Calculated properties

With optPBE-vdW, we obtain for CaInSCl [#160] an electron effective mass of 1.10 electron masses.
With r²SCAN+rVV10, we obtain for C7H9N3O [P21/c] an electron effective mass of 2.50 electron masses.
With r²SCAN, we obtain for CdPaTaO₆ [#163] an electron effective mass of 18.00 electron masses.
Calculations on Cs₂NaLuAt₆ [#225] with r²SCAN+rVV10 yield an electron effective mass of 0.24 electron masses.
With r²SCAN+rVV10, we obtain for KLiGeCl₄ [#11] an electron effective mass of 0.85 electron masses.
Calculations on MgCdZnTe₃ [#186] with HSE12 yield an electron effective mass of 0.14 electron masses.
With r²SCAN+rVV10, we obtain for C₂₃H₁₄N₂ [#4] an electron effective mass of 7.80 electron masses.
With HSE, we obtain for Nb₂Co₂SiGe [#115] (-1.2% [001] uniaxial strain) (remark: doubtful: the result may have an error that comes from the set-up or the analysis) an electron effective mass of 0.52 electron masses.
Calculations on Tl₂BeCl₄ [#62] (carriers: electrons) with HSE06 with spin-orbit coupling where it matters, over all directions yield an electron effective mass of 2.15 electron masses.
Calculations on calcium silicon nitride [#122] with mTASK yield an electron effective mass of 1.41 electron masses.
Calculations on KSeH [#11] with r²SCAN+rVV10 yield an electron effective mass of 0.38 electron masses.
Calculations on Mg2GeSiSb4 [I-4] with DFT-LDA (remark: doubtful) yield an electron effective mass of 0.34 electron masses.
Calculations on Rb₂CsIrO₆ [#225] with GGA-PBEsol yield an electron effective mass of 1.14 electron masses.
Calculations on YScInN₃ [#156] with LAK yield an electron effective mass of 0.51 electron masses.
With r²SCAN, we obtain for Fr₃La(PO₄)₂ [#164] an electron effective mass of 0.44 electron masses.
With r²SCAN, we obtain for LiSc₂NbN₄ [#42] an electron effective mass of 0.59 electron masses.
With r²SCAN+U+rVV10, we obtain for MgCr2F12 [P-1] an electron effective mass of 11.00 electron masses.
Calculations on Al₁₀Si₂O₁₉ [#6] with r²SCAN yield an electron effective mass of 0.65 electron masses.
With r²SCAN, we obtain for ZrSnSe₂S₂ [#81] (P = 4.5 GPa) an electron effective mass of 0.53 electron masses.
Calculations on Ca₅CoO₆ [#12] with r²SCAN+U yield an electron effective mass of 5.00 electron masses.
Calculations on 3R-cuprous aluminate with AM05 yield an electron effective mass of 0.69 electron masses.
Calculations on C₄H₁₁N₂O₆P [#4] with r²SCAN+rVV10 yield an electron effective mass of 4.90 electron masses.
With TPSS, we obtain for ScGa2AlN4 [Cmmm] an electron effective mass of 0.21 electron masses.
With r²SCAN, we obtain for K₂Na₂ThS₄ [#12] (remark: doubtful) an electron effective mass of 1.14 electron masses.